DFT results

infinite-layer NiLaO2
functional: r²SCAN
elongation of the equilibrium shape: 1
flatness of the equilibrium shape: 1.29
share of the equilibrium shape on its main form of face: 36.2 %
mean surface energy of the equilibrium shape: 1.19 J/m²
formation energy of a 5 nm particle: -2.329 eV per atom
sphericity of the equilibrium shape: 0.95

AlCo3Y2 (space group #166)
functional: r²SCAN
elongation of the equilibrium shape: 1
flatness of the equilibrium shape: 1.057
share of the equilibrium shape on its main form of face: 30 %
mean surface energy of the equilibrium shape: 1.45 J/m²
formation energy of a 5 nm particle: -0.024 eV per atom
sphericity of the equilibrium shape: 0.97